Calculated properties

r2SCAN+rVV10 predicts that PbI2 (Pn-3m) has a magnetic moment of 0.00 μB per formula unit.

r2SCAN+U gives RbNa2FeF6 (Fm-3m, no. 225) a net magnetic moment of 0.00 μB/formula unit.

rev-vdW-DF2 gives Na2Ti2Sb2O (I4/mmm) a total spin moment of 0.00 μB per formula unit.

r2SCAN+rVV10 predicts that SrSn4S5 (I4/m) has a total magnetic moment of 0.00 μB/formula unit.

r2SCAN predicts that Zr2N (P2/m, no. 10) has a net magnetic moment of 0.00 μB per formula unit.

HSE06 predicts that AgMg2GaTe4 (I-4, no. 82) has a net moment per formula unit of 0.00 μB.

r2SCAN+rVV10 gives KEuHgSe3 (Cmcm) a magnetic moment per formula unit of 0.00 μB.

r2SCAN+rVV10 predicts that BaBi3O6 (R-3, no. 148) (remark: the magnetic order is undecided) has a magnetic moment of 1.0 μB per formula unit.

AM05 gives Ti2AlGaO6 (R3) (remark: another spin order may be lower) a M_tot per f.u. of 2.00 Bohr magnetons.

r2SCAN predicts that HfTi2Ta3 (P3m1, no. 156) has a total magnetic moment of 0.00 μB/formula unit.

PBE predicts that Zr2Nb5Ga (P4/mmm, no. 123) has a magnetic moment per formula unit of 0.00 μB.

r2SCAN predicts that Y2Pd4P3 (I-4m2, no. 119) has a magnetic moment of 0.00 μB per formula unit.

optB88-vdW gives NiFe (P-6m2, no. 187) a magnetic moment of 3.1 μB/formula unit.

r2SCAN predicts that CdPd(CN)6 (Fm-3m, no. 225) has a total magnetic moment of 0.00 μB/formula unit.

r2SCAN predicts that CaInF3 (R3m, no. 160) has a magnetic moment per formula unit of 0.00 μB.

r2SCAN gives Li2Nd2Ge3 (Cmcm, no. 63) (remark: 4f moments left out) a net moment of 0.00 μB/formula unit.